First-principles data

compound & symmetry & functional & calculated electronic band gap [eV] \\
\hline
YCuNiS4 & P2/m & r²SCAN+rVV10 & 0.00 \\
Pd2Pt3Ag & P-3m1 & DFT (r2SCAN) & 0.00 \\